Calculated properties

r2SCAN shifted to the HSE06 gap run on TiFeRuSi in F-43m finished: linear absorption coefficient (direct transitions, 589 nm) = 8.5 per μm, maximum theoretical PV efficiency for a 0.5-micrometer-thick absorber (direct absorption only) = 19.7 %